Simulation summary

r2SCAN predicts that Sc4Hf3Zr [C2/m] has a calculated band gap in the presence of spin-orbit coupling of 0.00 eV.
r2SCAN gives Hf3Ni2Ru [P4/mmm, no. 123] a calculated band gap in the presence of spin-orbit coupling of 0.00 eV.
r2SCAN gives SrPt2In2 [I4/mmm, no. 139] a calculated band gap in the presence of spin-orbit coupling of 0.00 eV.
r2SCAN gives Ag2Au [C2/m, no. 12] a calculated band gap in the presence of spin-orbit coupling of 0.00 eV.
HSE06 gives Ca7Sn3O2 [Cmmm, no. 65] a calculated band gap in the presence of spin-orbit coupling of 0.00 eV.